r²SCAN+U gives usovite-type Ba₂CaCuFe₂F₁₄ a m*h,b of 18 m_e. r²SCAN+SOC predicts that Sc₅Co₂Cu (space group No. 140) has an orbital moment of Cu for c-axis magnetisation of -0.004 μ_B and a Cu orbital magnetic moment (spin quantization axis along a) of -0.004 μ_B. r²SCAN shifted to the HSE06 gap gives MgIn2S4 (space group Fd-3m) an α at 589 nm (direct transitions only) of 0.00 per μm and a maximum theoretical PV efficiency for a 0.5-micrometer-thick absorber (direct absorption only) of 2.0 %. HSE06+D3 gives N (space group C2/m) (remark: doubtful: two programs disagree under rev-vdW-DF2) an average volume per atom of 21 Å3/atom. PBEsol+D3(BJ)-ATM+SOC gives CsAgPo (space group No. 129) (+3% (001) biaxial strain) an average volume per atom of 35 Å3/atom. r2SCAN meta-GGA predicts that YIrGa (space group No. 62) has an elongation of the Wulff polyhedron of 1.03, a degree of flatness of the equilibrium particle shape of 1.126, a Wulff area fraction of the main facet family of 24 %, a weighted surface energy of the Wulff shape of 1.40 J m⁻², a ΔEf (5 nm particle) of -0.736 eV/atom and a sphericity Ψ of the equilibrium particle shape of 0.96. r2SCAN meta-GGA predicts that SrAuScSe3 (space group P21/m) has an elastic shear modulus of 20.2 GPa, an elastic modulus of 53.8 GPa, a Poisson ratio (ν) of 0.33, a theoretical density of 6.48 g/cc, a bulk modulus B of 51.6 GPa and an elastic anisotropy (universal index) of 3.5. r²SCAN with hybrid band edges predicts that amorphous La0.9Ba0.1O1.45 on 4H-SiC (remark: a learned potential made the glass) has a valence band discontinuity ΔEv (positive if higher in 4H-SiC) of 1.708 eV. r2SCAN meta-GGA predicts that ScUS₃ (space group No. 63) (600 K) has a 50% quantile of the κL-weighted phonon frequency distribution of 56 cm^-1 and a 90% quantile of the κL-weighted phonon frequency distribution of 204 cm^-1. HSE06 hybrid DFT gives MgYSn2 (space group P4/mmm) a wavenumber of the lowest-lying optical phonon at the Brillouin zone centre (negative if imaginary) of 85.08 cm^-1. r2SCAN meta-GGA predicts that Na2Ca3Ta2O9 (space group R32) (remark: signs depend on the cell's orientation) has a r11 (electronic contribution) of -0.80 pm/V and a r41 (electronic contribution) of 0.00 pm/V. r²SCAN+rVV10 predicts that the (011) Cs₃HgBr₅ surface (space group No. 62) (outermost layer Br, subsurface Br and Cs) has a γ_surf of 0.2 J m⁻². r2SCAN meta-GGA predicts that the (001) Zr₄AlC₂ surface (space group No. 63) (outermost layer ZrAl, subsurface Zr) has a WF of 3.8 eV. a learned potential, on slabs that it relaxed and DFT didn't gives germanium dioxide (space group No. 87) a weighted surface energy ⟨γ⟩ from the Wulff construction (slabs optimised with an ML potential, not with DFT) of 1.04 J m⁻², a percentage area of the dominant form in the equilibrium habit, from slabs optimised with a machine-learned interatomic potential and not DFT of 72 %, a flatness of the equilibrium crystal shape from slabs relaxed with a machine-learning potential rather than DFT of 1, an elongation of the equilibrium crystal shape from slabs relaxed with a machine-learned potential rather than DFT of 1.91 and a sphericity of the equilibrium crystal shape from slabs relaxed with a machine-learning potential rather than DFT of 0.83. r²SCAN+rVV10 predicts that olivine-type Ca₂GeS₄ (300 K) has an a-axis lattice thermal conductivity of 2.6 W/(m K), a κL along b of 3.9 W/(m K) and a lattice thermal conductivity along [001] of 4.7 W/(m K). r²SCAN+rVV10 with HSE06 band edges gives Liᵢ in palladium selenite (space group No. 11) an unpaired electron count at charge +1 of 0.00 and an unpaired electron count at charge 0 of 1. r2SCAN meta-GGA predicts that YScIn₂ (space group No. 123) has a calculated energy gap of 0.0 eV. r2SCAN meta-GGA gives Sr₂Cu(SeO₃)₂Cl₂ (space group No. 14) an electron density-of-states effective mass of 15 m_e, an effective density of states in the conduction band at 300 K of 1.4e+21 per cm³, a CB1–CB2 separation within the CBM spin channel of 0.00 eV, an effective mass of holes of 14 m_e, a hole density-of-states effective mass of 7.5 m_e and a valence-band effective DOS at 300 K of 5.2e+20 per cm³. r2SCAN meta-GGA predicts that Y3Ge2Si2 (space group C2/m) has an elastic stiffness C11 of 184 GPa, an elastic stiffness C12 of 47.0 GPa, an elastic stiffness C13 of 40.1 GPa, an elastic stiffness C22 of 138 GPa, an elastic stiffness C23 of 65.8 GPa and an elastic stiffness C33 of 169 GPa. MS0 predicts that InGaAl4P2Bi4 (space group Cm) (remark: doubtful: the cell isn't fully relaxed) has a formation enthalpy of -0.1 eV/atom. SevenNet-0 (machine-learned potential) gives NbCo₅ (space group No. 65) (remark: doubtful: it relaxed to a cell whose proportions differ from the given one's by over 8%) a maximum phonon frequency at Γ (simulation cell) of 250.0 cm^-1. r2SCAN meta-GGA predicts that Ta₇Ru₆B₈ (space group No. 175) has a ⟨q_Bader⟩(Ta) of 1.50 e, a ⟨q_Bader⟩(Ru) of -0.62 e and a ⟨q_Bader⟩(B) of -0.85 e. r2SCAN meta-GGA predicts that Gd₂VO₄(AsO₄) (space group No. 119) has an rms thermal displacement of O atoms parallel to c at 298 K of 0.085 angstrom and a root mean square atomic displacement (O, ⊥ c, 298 K) of 0.101 angstrom. r2SCAN meta-GGA predicts that SrY₃Ru (space group No. 194) has a (ρλ)_max (worst transport axis) of 53.1 ×10⁻¹⁶ Ω m² and a spin polarisation of the current of -20 %.